With PBEsol, we obtain for BaAgAuTe2 (Cmme) a cell volume V (Z = 4) of 575.4 Å³.

Calculations on MgSc7N8 (Fm-3m) with r²SCAN yield a unit cell volume (Z = 4) of 722.6 Å³ and a volume per atom of 11.29 Å³.

With PET-OMat-S (machine-learned potential), we obtain for CoPd (Pmmn) a unit cell volume (4 atoms) of 53.35 Å³ and a volume per atom of 13.34 Å³.

With PBEsol, we obtain for RbNaPb2Se3 (P-1) a unit cell volume of 429.8 Å³, a number of atoms in the cell of 14 and a volume per atom of 30.70 Å³.

With PBEsol, we obtain for Ru4Co3 (R-3m) a conventional cell volume (hexagonal axes) of 255.0 Å³ and a number of atoms in the cell of 21.

Calculations on CsMn8GaGeSe4 (P4/mmm) with r²SCAN yield a conventional cell volume of 378.2 Å³ and a number of formula units Z of 1.

Calculations on L12 Cu3Al with BEEF-vdW yield a volume of the unit cell of 51.07 Å³, a number of formula units Z of 1 and a volume per atom of 12.77 Å³.

With r²SCAN, we obtain for Cs2HgGeCl6 (Fm-3m) a unit cell volume of 1190 Å³ and a number of atoms in the cell of 40.

Calculations on ZrNbO4 (P-4m2) with PET-MAD-S 1.6 (machine-learned potential) yield a cell volume V (Z = 1) of 65.12 Å³.

With r²SCAN, we obtain for Mo2CuAl5 (P4/mmm) a volume of the conventional unit cell of 115.9 Å³ and a number of formula units Z of 1.

Calculations on SnMoS4 (P2/m) with rev-vdW-DF2 yield a conventional cell volume (6 atoms) of 123.8 Å³ and a volume per atom of 20.63 Å³.

With r²SCAN, we obtain for LuCoB4 (Cmmm) a unit cell volume of 216.0 Å³ and a number of atoms in the cell of 24.

Calculations on AgTaS3 (Cmcm) with rev-vdW-DF2 yield a volume of the conventional unit cell of 369.6 Å³ and a number of formula units Z of 4.

Calculations on Ru2BC3 (Fmm2) with PBEsol yield a unit-cell volume of 416.8 Å³, a number of formula units Z of 8 and a volume per atom of 8.684 Å³.

Calculations on PtAgCu2 (I-4m2) with PBEsol yield a unit cell volume of 109.4 Å³ and a number of atoms in the cell of 8.

Calculations on Sc3Ga2Al3N8 (Pm) with MACE-MPA-0 (machine-learned potential) yield a volume of the conventional unit cell of 196.1 Å³ and a number of atoms in the cell of 16.

With r²SCAN, we obtain for Y2AuZnSi2 (P-6m2) a volume of the conventional unit cell of 121.9 Å³ and a number of atoms in the cell of 6.

With PBEsol, we obtain for CsBr (cesium bromide) (P6_3/mmc) a cell volume of 186.2 Å³ and a number of formula units Z of 2.

Calculations on NiO (nickel oxide) (R-3m) with SevenNet-0 (machine-learned potential) yield a unit cell volume (hexagonal axes, Z = 3) of 56.47 Å³.

With PBE, we obtain for B2 TiRu (Pm-3m) a unit-cell volume of 29.28 Å³, a number of formula units Z of 1 and a volume per atom of 14.64 Å³.

With PET-OMat-S+D3(BJ) (machine-learned potential), we obtain for CuInCl4 (R-3m) a unit cell volume (hexagonal axes) of 409.7 Å³ and a number of atoms in the cell of 18.

With r²SCAN, we obtain for Cr5B3 (I4/mcm) a volume of the conventional unit cell (Z = 4) of 288.6 Å³.

With r²SCAN, we obtain for InTiO2 (C2/m) a unit cell volume (Z = 2) of 114.5 Å³.

Calculations on Ba2Au3In4Ga (P-4m2) with r²SCAN yield a cell volume V (10 atoms) of 263.5 Å³.

With PBE, we obtain for Cr3C2 (chrome carbide) (Cmcm) a unit cell volume (Z = 4) of 178.8 Å³.

With r²SCAN, we obtain for MnGeN2 (manganese germanium nitride) (Pna2_1) a unit cell volume (16 atoms) of 189.4 Å³.

With r²SCAN, we obtain for Pa2GaC2 (I4/mmm) a unit-cell volume (Z = 2) of 164.0 Å³.

Calculations on LaTiNi2Ge2 (P-3m1) with PBEsol yield a volume of the unit cell (6 atoms) of 101.3 Å³.

Calculations on NbPt3 (P2_1/m) with BLYP yield a volume of the unit cell of 268.8 Å³ and a number of formula units Z of 4.

With MACE-MPA-0 (machine-learned potential), we obtain for Ti2TaB6 (P6/mmm) a cell volume V (Z = 1) of 79.51 Å³.

Calculations on alpha-tin (Fd-3m) with GFN1-xTB (tight binding) yield a volume of the unit cell (8 atoms) of 275.4 Å³ and a volume per atom of 34.43 Å³.

Calculations on MgCo (P4/mmm) with HSE06 yield a volume of the conventional unit cell (2 atoms) of 32.11 Å³ and a volume per atom of 16.06 Å³.